First-principles data

| Crystal | Symmetry | System | Method | Remark | Result |
|---|---|---|---|---|---|
| Ca$_2$SiSe$_4$ | Pnma | Ca vacancy, Wyckoff site 4c, atomic coordinates 0.23, 0.25, 0.48 | r2SCAN+rVV10 with HSE06 band edges | - | PL FWHM (300 K, electron capture, initial charge -1) 0.38 eV |
| kyanite (Al$_2$SiO$_5$) | P-1 | vanadium substitutional on Al, crystallographic site 2i, (x, y, z) = (0.45, 0.7, 0.7) | HSE06 hybrid DFT | - | PL FWHM (300 K, hole capture, initial charge -1) 0.79 eV |
| enstatite (MgSiO$_3$) | - | Si-on-Mg antisite defect, Wyckoff site 8c, atomic coordinates 0.14, 0.12, 0.15 | r2SCAN with HSE06 band edges | further charges may be stable | PL FWHM (300 K, hole capture, initial charge 0) 0.90 eV |
| calcium magnesium oxide (Ca$_2$MgO$_3$) | P-3m1 | Co substitutional on Mg | r2SCAN with HSE06 band edges | - | PL FWHM (300 K, hole capture, initial charge -1) 0.63 eV |
| Na$_2$PdP$_2$O$_7$ | C2/c | Na-on-Pd antisite defect | r2SCAN with HSE06 band edges | further charges may be stable | PL FWHM (300 K, electron capture, initial charge 0) 0.70 eV |
| ScAl7N8 | Cm | N vacancy, site 2a at 0.76 0 0.65 | DD-RSH-CAM | further charges may be stable | PL FWHM (300 K, electron capture, initial charge +2) 0.64 eV |
| 21R-SiC | R3m | B on C's site, site 3a at 0 0 0.04 | r2SCAN with HSE06 band edges | - | PL FWHM (300 K, electron capture, initial charge 0) 0.42 eV |
| orthorhombic LiInSe$_2$ | - | In vacancy | r2SCAN+rVV10 with HSE06 band edges | further charges may be stable | PL FWHM (300 K, electron capture, initial charge +2) 0.45 eV |